Computed values

| formula | symmetry | method | result |
|---|---|---|---|
| Ca4RhIn | F-43m | r2SCAN | volume of the conventional unit cell 2809 Å³; number of formula units Z 16 |
| Ag2S | Ama2 | r2SCAN | cell volume V (12 atoms) 269.9 Å³; volume per atom 22.49 Å³ |
| Sr3RhIn3Sn2 | P-62m | r2SCAN | cell volume V 248.6 Å³; number of formula units Z 1; volume per atom 27.62 Å³ |
| InAlPSb | P3m1 | PBE | unit cell volume 112.8 Å³; number of formula units Z 1 |
| Ti3ReS8 | Pmm2 | r2SCAN+D3(BJ) | unit cell volume (Z = 1) 223.7 Å³ |
| SrAg2Al3 | P6/mmm | MS0 | unit cell volume (Z = 1) 120.7 Å³ |
| Pd2AuSn | P4/mmm | MACE-MPA-0 (machine-learned potential) | unit cell volume 140.5 Å³; number of atoms in the cell 8 |
| BaO | P63mc | r2SCAN+D3(BJ)-ATM | cell volume V (Z = 4) 192.8 Å³ |